First-principles data

[r2SCAN meta-GGA] CaIr3Ge7 (R-3c): field gradient Vzz (Ca) = 1.35 ×10²¹ V/m², field gradient's asymmetry (Ca) = 0.00, quadrupole coupling size (Ca) = 1.33 MHz, highest NQR line (Ca) = 0.285 MHz
[r2SCAN+rVV10] C17H14AgClN2O5 (P21/m): field gradient Vzz (Ag) = -22.6 ×10²¹ V/m², field gradient's asymmetry (Ag) = 0.50, field gradient Vzz (N) = -6.09 ×10²¹ V/m², field gradient's asymmetry (N) = 0.19, quadrupole coupling size (N) = 3.01 MHz, highest NQR line (N) = 2.40 MHz